According to TASK, C6H14P4O4Te2 [P-1, #2] (biaxially strained by +2.4% in the (001) plane) has a conduction-band effective mass of 0.96 mₑ.

At the r²SCAN level, HfSi3C4 [P-4m2, #115] shows a conduction-band effective mass of 0.37 mₑ.

At the HSE06 level, AlO [Imm2] (remark: doubtful) shows a conduction-band effective mass of 0.68 mₑ.

According to r²SCAN+rVV10, C13H11BrN2O3S [P21] has a conduction-band effective mass of 14.00 mₑ.

According to r²SCAN+D3(BJ), Si2Sb2Te5Se [P1, #1] has a conduction-band effective mass of 0.15 mₑ.

According to r²SCAN, BiRuO4 [C2/c, #15] has a conduction-band effective mass of 1.10 mₑ.

At the r²SCAN level, Sm3Sb5O12 [I-43m, #217] shows a conduction-band effective mass of 3.70 mₑ.

At the r²SCAN level, Pb2ZnTeO6 [C2/m, #12] shows a conduction-band effective mass of 0.53 mₑ.

At the GGA-PBEsol level, Sc3Ga3WO12 [R3, #146] (remark: doubtful) shows a conduction-band effective mass of 3.21 mₑ.

According to r²SCAN, Ca6InN5 [P63/mcm, #193] has a conduction-band effective mass of 0.40 mₑ.

At the r²SCAN+U level, CsCrMoF6 [C2/c, #15] shows a conduction-band effective mass of 27.00 mₑ.

At the r²SCAN level, Np3Se5 [Pnma, #62] shows a conduction-band effective mass of 13.00 mₑ.

According to r²SCAN, K3Ag(SCN)4 [P21/c, #14] has a conduction-band effective mass of 1.30 mₑ.

According to GGA-PBEsol, Rb2PdF3Cl [Amm2, #38] (remark: doubtful) has a conduction-band effective mass of 2.03 mₑ.

According to HSE06, KHBr2 [P63/mmc, #194] has a conduction-band effective mass of 0.43 mₑ.

At the GGA-PBEsol level, Sr3CaSO3 [Pm-3m, #221] shows a conduction-band effective mass of 0.47 mₑ.

At the r²SCAN+D3(BJ) level, Sr4O2IBr3 [Cm, #8] shows a conduction-band effective mass of 0.35 mₑ.

At the r²SCAN level, cubic potassium manganese trichloride (biaxially strained by -1% in the (111) plane) (remark: doubtful) shows a conduction-band effective mass of 2.97 mₑ.

According to r²SCAN+rVV10, Sr2MnAs2 [Ibam, #72] has a conduction-band effective mass of 0.52 mₑ.

At the r²SCAN+rVV10 level, Rb4H2BrCl [P2/m] shows a conduction-band effective mass of 0.50 mₑ.

According to AK13, BeAu2SnS4 [I-4, #82] has a conduction-band effective mass of 0.21 mₑ.

According to r²SCAN, NbCoCuGa [F-43m, #216] has a conduction-band effective mass of 0.62 mₑ.

At the r²SCAN level, Na2AcAlH8 [P2/m] shows a conduction-band effective mass of 0.54 mₑ.

At the GGA-PBEsol level, AgAlClBr3 [P1, #1] shows a conduction-band effective mass of 0.37 mₑ.